Calculated properties

With r²SCAN, we obtain for intermetallic CaMg2Ag (space group Cmcm) a computed bandgap energy of 0.00 eV.

With r²SCAN, we obtain for intermetallic Zr2Cu2Sn (space group P4/mbm) a reflectivity at 450 nm of 50 %, a reflectivity at 550 nm of 49 %, a reflectivity at 633 nm of 51 % and a reflectivity at 650 nm of 52 %.

With r²SCAN, we obtain for the potassium promethium samarium oxide K3PmSm2O6 (space group C2/m) (remark: 4f levels left out) an E above hull of 0.0 meV/atom and a calculated density of 5.31 g/cc.

Calculations on intermetallic In8Ga2Bi (space group C2/m) with r²SCAN yield a 5s-projected local density of states at the Fermi level per eV per indium atom of 0.13, a 5p-projected local density of states at the Fermi level per eV per indium atom of 0.30, a 4s-projected local density of states at the Fermi level per eV per gallium atom of 0.11, a 4p-projected local density of states at the Fermi level per eV per gallium atom of 0.30, a 6s-projected local density of states at the Fermi level per eV per bismuth atom of 0.039 and a 6p-projected local density of states at the Fermi level per eV per bismuth atom of 0.61.

With r²SCAN, we obtain for the barium niobium hafnium oxide Ba3Nb2HfO9 (space group P-3m1) a formation enthalpy of -3.34 eV/atom.

Calculations on the zinc indium antimonide ZnInSb2 (space group I-42d) with r²SCAN+rVV10 yield a reflectivity at 450 nm of 30 %, a reflectivity at 550 nm of 26 %, a reflectivity at 633 nm of 15 % and a reflectivity at 650 nm of 14 %.

With HSEsol, we obtain for a sheet of Bi2STeI2 (remark: doubtful) an ionization potential (IP) of 6.70 eV.

Calculations on SbAs (space group R-3m) with r²SCAN+rVV10 yield a formation enthalpy of 0.00 eV/atom.